r2SCAN predicts that BCuS$_2$ (space group Pca2$_1$) has an atomic volume of 14.1 Å³/atom. r2SCAN+SOC gives BY (space group Cmcm) an atomic volume of 18.5 Å³/atom.